Within r2SCAN meta-GGA, Mn2PdO4 (Imma, #74) is found to have a unit cell volume (Z = 4) of 315.8 Å³.
Within r2SCAN+rVV10, Er2SnI2 (R-3m, #166) is found to have a unit cell volume (hexagonal axes) of 512.1 Å³, a number of formula units Z of 3 and a volume per atom of 34.14 Å³.
Within r2SCAN meta-GGA, YW4B (P2_1/m, #11) is found to have a unit cell volume (48 atoms) of 794.9 Å³.
PdNi (R-3m, #166) was studied in EAM (force field), where its unit cell volume (hexagonal axes, 6 atoms) equals 79.22 Å³.
Within r2SCAN meta-GGA, PbZn4Te2Se3 (Cm) is found to have a unit cell volume (20 atoms) of 548.5 Å³.
Within MACE-MPA-0 (machine-learned potential), Cr3Co3Bi2 (P-6m2) is found to have a unit cell volume (Z = 1) of 121.7 Å³.
Within PET-MAD-S 1.6 (machine-learned potential), BaZnGaSn2 (I-4m2, #119) is found to have a unit cell volume of 269.2 Å³ and a number of atoms in the cell of 10.
α-YAl3 was studied in GGA-PBEsol, where its unit cell volume (8 atoms) equals 153.6 Å³.
SrBi2Te4 (R-3m, #166) was studied in r2SCAN+rVV10, where its unit cell volume (hexagonal axes) equals 751.2 Å³ and its number of atoms in the cell equals 21.
Within r2SCAN meta-GGA, NbAs2 (C2/m, #12) is found to have a unit cell volume (12 atoms) of 218.6 Å³.
CaMgAsCl (Pmm2, #25) was studied in PET-OMat-S (machine-learned potential), where its unit cell volume equals 99.58 Å³ and its number of formula units Z equals 1.
Fr2AgAlCl6 (Fm-3m, #225) was studied in r2SCAN+rVV10, where its unit cell volume equals 1068 Å³, its number of formula units Z equals 4 and its volume per atom equals 26.69 Å³.
Y6CrGe (P4/mmm) was studied in r2SCAN meta-GGA, where its unit cell volume (Z = 2) equals 451.5 Å³.
Sc2O3 (R-3, #148) was studied in CHGNet 0.3.0 (machine-learned potential), where its unit cell volume (hexagonal axes) equals 378.2 Å³, its number of formula units Z equals 6 and its volume per atom equals 12.61 Å³.
Within r2SCAN+SOC, Hg2ZnTe3 (C2, #5) is found to have a unit cell volume of 369.3 Å³ and a number of formula units Z of 2.
Within r2SCAN meta-GGA, Ti8PdSi2Bi4 (I-42m) is found to have a unit cell volume of 562.2 Å³ and a number of atoms in the cell of 30.